{"formula": "Nb2MgBa3O9", "sg": "No. 164", "case": "Tb_Ba defect, 1a site at (0, 0, 0)", "xc": "r2SCAN with HSE06 band edges", "remark": "further charges may be stable", "unpaired electrons outside 4f shells (charge +1)": 0.00, "unpaired electrons outside 4f shells (charge 0)": 1}